## GeS2 in I-42d, N on S's site
r2SCAN with HSE06 band edges results
zero-phonon transition energy for electron capture by the q = 0 defect: 2.48 eV
Franck–Condon relaxation energy on electron trapping by the 0 charge state: 0.64 eV
average phonon energy ⟨ħω⟩ for electron trapping at a defect of charge 0: 39 meV
lower-bound Huang-Rhys factor for capture of an electron by the defect with charge 0: 16.4
classical barrier for nonradiative electron capture in the 0 charge state: 1.31 eV
PL peak position for radiative electron capture by the 0 charge state: 1.84 eV